r²SCAN gives trigonal Be2ZnN2 in No. 164 a volumetric heat capacity at 298 K in the harmonic approximation (r2SCAN) of 3.37 MJ/(m³·K).